CaEuMg4Cu4 [P-1]; DFT-HSE06 (remark: another spin order may be lower); magnetic moment 7.25 μB per formula unit
triclinic Li3AuNb8O22 [#1]; r2SCANh; magnetic moment 0.00 μB per formula unit
Magnéli phase V5O9 [#2]; r2SCAN+U; magnetic moment 7.0 μB per formula unit
Fe5Al4Si [P4/mmm]; BEEF-vdW; magnetic moment 2.33 μB per formula unit
rhombohedral SrPbS2 [#166]; r2SCAN+rVV10; magnetic moment 0.00 μB per formula unit
tetragonal TiW8 [#139]; DFT-r2SCAN; magnetic moment 0.00 μB per formula unit
GaAlS3 [Pnma]; r2SCAN+D4; magnetic moment 0.00 μB per formula unit
RbYO2 [I-42d]; DFT-r2SCAN; magnetic moment 0.00 μB per formula unit
cubic Rb2Au4Pb [#216]; DFT-PBE; magnetic moment 0.00 μB per formula unit
Hf2Pt3Al3 [P63/mmc]; DFT-PBE; magnetic moment 0.00 μB per formula unit
tetragonal MnNiZn4Cd2 [#123]; DFT (LDA) (remark: another spin order may be lower); magnetic moment 3.02 μB per formula unit
orthorhombic Sr2BiGaS5 [#62]; r2SCAN+rVV10; magnetic moment 0.00 μB per formula unit